First-principles data

compound & symmetry & theory & remark & result & lab value \\
\hline
FeRhF6 & R-3 & HSE06 & - & highest Fe on-site moment magnitude within atom-centered spheres 4.12 μ_B & - \\
orthorhombic NdNiO3 & - & HSE06 & 4f moments left out & highest Ni on-site moment magnitude within atom-centered spheres 1.18 μ_B & ordered moment 0.9 μB (perovskite, for Ni, approximate value, polarized neutron diffraction) \\
CaVF4 & C2/c & HSE06 & - & highest V on-site moment magnitude within atom-centered spheres 2.22 μ_B & - \\
Co3OF5 & P2_1 & HSE06 & - & highest Co on-site moment magnitude within atom-centered spheres 2.86 μ_B; highest O on-site moment magnitude within atom-centered spheres 0.36 μ_B & - \\
MgCoTeO6 & P312 & HSE06 & - & highest Co on-site moment magnitude within atom-centered spheres 0.97 μ_B & - \\
PbNi2F6 & P-31m & HSE06 & - & highest Ni on-site moment magnitude within atom-centered spheres 1.76 μ_B & - \\
Ba4Sm2Cu2O9 & P-4n2 & HSE06 & 4f moments left out & highest Cu on-site moment magnitude within atom-centered spheres 0.66 μ_B & - \\
TiF3 & C2/c & HSE06 & - & highest Ti on-site moment magnitude within atom-centered spheres 0.72 μ_B & - \\